compound  symmetry  functional  result
HfMoO4(SeO3)  P1  r²SCAN+D4  computed VBM–CBM gap 4.1 eV
NaLiSb2O4  Pc  DFT-r2SCAN  mass per unit volume 4.03 g/cc; cohesive energy of the solid 4.03 eV/atom
NaPdF4  P21/c  DFT-PBE  net magnetic moment μ 0.0 μ_B/atom
TlSn2I5  I4/mcm  r²SCAN+rVV10  E_f -0.6 eV/atom